{"compound": "Pb1 Te2 Tl2", "space_group": "R-3m", "method": "HSE06+D3", "total magnetic moment per formula unit [μB]": 0.00}
{"compound": "As1 Cu1 In2 Te2", "space_group": "I-4m2", "method": "HSE06+D3", "total magnetic moment per formula unit [μB]": 0.00}
{"compound": "Cr2 Fe1 O5", "space_group": "Amm2", "method": "r2SCAN meta-GGA", "remark": "another spin order may be lower", "total magnetic moment per formula unit [μB]": 5.00}
{"compound": "K2 Po4 Rb2 Zr1", "space_group": "P23", "method": "r2SCAN meta-GGA", "total magnetic moment per formula unit [μB]": 0.00}
{"compound": "Mn2 Mo1", "space_group": "I4/mmm", "method": "WC", "remark": "doubtful; another spin order may be lower", "total magnetic moment per formula unit [μB]": 4.05}
{"compound": "tetragonal LaVO4", "space_group": "I41/amd", "method": "r²SCAN+rVV10", "total magnetic moment per formula unit [μB]": 0.00}
{"compound": "murdochite-type Ni6MnO8", "method": "r²SCAN+U", "total magnetic moment per formula unit [μB]": 3.0}
{"compound": "Al1 Ge1 Sb1 Te1 Ti2", "space_group": "P-4m2", "method": "r2SCAN meta-GGA", "total magnetic moment per formula unit [μB]": 0.00}